Calculated properties

| formula | space group | functional | formation energy relative to the convex hull [meV/atom] | cohesive energy [eV atom⁻¹] | electronic DOS g(EF) [per eV per atom] | Sommerfeld parameter γ from the bare DOS at EF [mJ/(mol K²)] | ρ_calc [g/cc] | ΔEf with SOC [eV atom⁻¹] |
|---|---|---|---|---|---|---|---|---|
| Cu3Au8Ga2 | P2/m, monoclinic | DFT (r2SCAN) | 61 | 3.48 | 0.36 | 10.9 | 14.09 | -0.050 |